At the r2SCAN+SOC level, Zr6Ge2N [P-31m, No. 162] (+2% biaxial strain in (11-20), no Poisson relaxation) shows a calculated band gap of 0.00 eV.
At the DD-r2SCANH level, Cs2NaRhF6 [Fm-3m] shows a calculated band gap of 7.48 eV.
According to r²SCAN, TiCuGeAs [P4/nmm, No. 129] has a calculated band gap of 0.00 eV.
According to r2SCANh, CdGa4Sb4Se [R3m, No. 160] has a calculated band gap of 0.83 eV.
According to r²SCAN, ZrMo [P4/nmm] has a calculated band gap of 0.00 eV.
According to HSE, K2AgIn3Se6 [C2/c, No. 15] (cell and ions relaxed in r2SCAN+rVV10) has a calculated band gap of 2.10 eV.
At the GW (G₀W₀@HSE06) level, Al2PAs [Pmn21] (-1.2% uniaxial strain along [010]) shows a calculated band gap of 2.44 eV.
At the GGA-PBEsol level, Ru5CoAl6 [Cmmm, No. 65] shows a calculated band gap of 0.00 eV.